| compound | space group | functional | Pt-5d N(EF) per eV per Pt atom | Cu-3d N(EF) per eV per Cu atom | Ag-4d N(EF) per eV per Ag atom |
|---|---|---|---|---|---|
| Pt3CuAg2 | P-3m1 | r²SCAN | 0.52 | 0.14 | 0.036 |